Computed values

We ran r2SCAN+U+rVV10 on C<sub>3</sub>H<sub>8</sub>CoN<sub>2</sub>O<sub>6</sub> (P2<sub>1</sub>2<sub>1</sub>2<sub>1</sub>, #19) and found that its zz component of the Co electric-field-gradient tensor in its principal axis system is 10.6 ×10²¹ V/m², its cobalt electric field gradient (EFG) asymmetry parameter is 0.21, its absolute value of eQV_zz/h at the cobalt nucleus is 108 MHz and its highest zero-field quadrupole resonance frequency of the Co nuclei is 22.9 MHz.